Calculated properties

Hf2Nb4C5 (C2) by PBE -> unit cell volume (Z = 2) 279.4 Å³, volume per atom 12.70 Å³
Ba2Au3P3 (Immm) by PBEsol -> unit cell volume 702.9 Å³, number of formula units Z 4, volume per atom 21.97 Å³
Cs2AuAsBr6 (Fm-3m) by PET-MAD-S 1.6 (machine-learned potential) -> unit cell volume 1304 Å³, number of formula units Z 4
Sr3ScIn4 (P4/mmm) by r²SCAN -> unit cell volume 241.4 Å³, number of formula units Z 1
NaLi4Mg4Zn5BeAl5Te20 (I-4) by r²SCAN -> unit cell volume (80 atoms) 2422 Å³
CdAl4As4S (Cm) by r²SCAN -> unit cell volume 465.2 Å³, number of formula units Z 2, volume per atom 23.26 Å³
NbSiC2 (P-4m2) by r²SCAN -> unit cell volume 49.48 Å³, number of atoms in the cell 4
K2PbSeTe (P21/m) by PET-MAD-S 1.6 (machine-learned potential) -> unit cell volume (Z = 2) 413.0 Å³, volume per atom 41.30 Å³
Y8CoIr3Pd2 (Pm) by HISS -> unit cell volume 314.7 Å³, number of atoms in the cell 14, volume per atom 22.48 Å³
Ca2CdIrO6 (R-3) by r²SCAN -> unit cell volume (hexagonal axes) 386.7 Å³, number of atoms in the cell 30, volume per atom 12.89 Å³
GeSi2 (C2/m) by GFN1-xTB (tight binding) -> unit cell volume 272.9 Å³, number of formula units Z 4
LiOsMoO6 (P-421m) by r²SCAN -> unit cell volume 194.4 Å³, number of formula units Z 2
SrMgH4 (Cmc21) by MACE-MPA-0 (machine-learned potential) -> unit cell volume (Z = 4) 299.7 Å³
Al2Cu (P4/mmm) by PBEsol -> unit cell volume 47.81 Å³, number of formula units Z 1, volume per atom 15.94 Å³
PbCuO2 (Cmmm) by LDA+U -> unit cell volume 209.8 Å³, number of atoms in the cell 16
CoCu (R-3m) by PBEsol -> unit cell volume (hexagonal axes) 65.09 Å³, number of atoms in the cell 6, volume per atom 10.85 Å³
Sn2TiS5Se (Cm) by rVV10 -> unit cell volume (18 atoms) 416.8 Å³
LiEuH3 (Pm-3m) by r²SCAN -> unit cell volume 51.45 Å³, number of formula units Z 1
CuSi2P3 (Imm2) by SOGGA -> unit cell volume 210.2 Å³, number of formula units Z 2, volume per atom 17.51 Å³
ordered Nb0.25Ta0.75Si (Pmm2) by PBEsol -> unit cell volume 125.1 Å³, number of atoms in the cell 8
CaScZn4 (F-43m) by LDA -> unit cell volume (24 atoms) 400.0 Å³
alpha-elemental chromium by LDA (remark: doubtful) -> unit cell volume (2 atoms) 21.63 Å³, volume per atom 10.82 Å³
Hf2N2Se (P-3m1) by PET-OMat-S (machine-learned potential) -> unit cell volume 75.58 Å³, number of formula units Z 1
Pt (Fm-3m) by CHGNet 0.3.0 (machine-learned potential) -> unit cell volume (4 atoms) 62.87 Å³, volume per atom 15.72 Å³